Computed values

Calculations on GeSSe in Cc with DFT-r2SCAN yield a theoretical E$_{g}$ (direct) of 2.638 eV.